{"formula": "ordered CdS0.75Se0.25", "sg": "P3m1", "xc": "PBE", "remark": "doubtful", "static dielectric constant": 10.5}